Hg3Te2IBr (C2/m)
functional: r2SCAN+rVV10
effective mass of holes in the b direction: 0.89 m_0
hole effective mass at 5 degrees from the direction perpendicular to the bc plane: 1.1 m_0
valence-band hole effective mass at an angle of 5° to c: 8.0 m_0